Simulation summary

1. Sr$_{6}$Te$_{3}$S$_{2}$Se in C2: HSE06 unit cell volume 792.8 Å³, number of atoms in the cell 24, volume per atom 33.03 Å³